With r2SCAN+rVV10 and r2SCAN, we obtain for MgGa2Se4 [R-3m] an electron polaron coupling constant α of 0.421, an electron polaron binding energy of 13 meV, a polaron effective mass m*p (electron) of 0.15 m_e and an average LO phonon energy of 31 meV.

Calculations on Cs2Ag2TiS4 [No. 132] with r2SCAN+rVV10 and r2SCAN yield an electron polaron coupling constant α of 2.22, an electron polaron binding energy of 44 meV, a polaron effective mass m*p (electron) of 1.4 m_e, a Fröhlich coupling constant α for holes of 1.98, an Eb (hole polaron) of 39 meV and a polaronic hole mass of 0.96 m_e.

With DFT-r2SCAN, we obtain for Nb2Pt3S8 [No. 55] an electron polaron coupling constant α of 0.282, an electron polaron binding energy of 5.6 meV, a polaron effective mass m*p (electron) of 0.54 m_e, a Fröhlich coupling constant α for holes of 0.401, an Eb (hole polaron) of 7.9 meV and a polaronic hole mass of 1.3 m_e.

Calculations on cubic CsCdCl3 [Pm-3m] with r2SCAN+rVV10 and r2SCAN yield an electron polaron coupling constant α of 2.66, an electron polaron binding energy of 62 meV, a polaron effective mass m*p (electron) of 0.47 m_e, a Fröhlich coupling constant α for holes of 5.29 and an average LO phonon energy of 22 meV.

Calculations on C4H10CaN2O5 [No. 2] with r2SCAN+rVV10 and r2SCAN yield an electron polaron coupling constant α of 6.97, a Fröhlich coupling constant α for holes of 6.49 and an average LO phonon energy of 51 meV.

With DFT-r2SCAN, we obtain for Mg3Nb2O8 [No. 64] an electron polaron coupling constant α of 4.15, an electron polaron binding energy of 355 meV and an average LO phonon energy of 81 meV.

With DFT-r2SCAN, we obtain for PbTi2O5 [No. 59] an electron polaron coupling constant α of 4.45, an electron polaron binding energy of 226 meV, a Fröhlich coupling constant α for holes of 3.97, an Eb (hole polaron) of 205 meV, a polaronic hole mass of 4.2 m_e and an average LO phonon energy of 48 meV.

With r2SCAN+rVV10 and r2SCAN, we obtain for SrCl2·6H2O [P321] an electron polaron coupling constant α of 3.43, an electron polaron binding energy of 158 meV, a polaron effective mass m*p (electron) of 0.98 m_e, a Fröhlich coupling constant α for holes of 9.29 and an average LO phonon energy of 44 meV.

Calculations on GeO2 [No. 9] with DFT-r2SCAN yield an electron polaron coupling constant α of 1.91, an electron polaron binding energy of 130 meV, a polaron effective mass m*p (electron) of 0.69 m_e and an average LO phonon energy of 66 meV.

Calculations on hexagonal perovskite Ba5Ta4O15 with DFT-r2SCAN yield an electron polaron coupling constant α of 3.52, an electron polaron binding energy of 228 meV, a Fröhlich coupling constant α for holes of 5.01, an Eb (hole polaron) of 332 meV and an average LO phonon energy of 62 meV.

Calculations on Ca2LuNbO6 [P21/c] with DFT-r2SCAN yield an electron polaron coupling constant α of 3.00, an electron polaron binding energy of 222 meV, a Fröhlich coupling constant α for holes of 4.09, an Eb (hole polaron) of 310 meV and an average LO phonon energy of 71 meV.

With r2SCAN+rVV10 and r2SCAN, we obtain for As2Se3 [P-1] an electron polaron coupling constant α of 0.438, an electron polaron binding energy of 9.7 meV, a polaron effective mass m*p (electron) of 0.61 m_e, a Fröhlich coupling constant α for holes of 0.577, an Eb (hole polaron) of 13 meV and a polaronic hole mass of 1.1 m_e.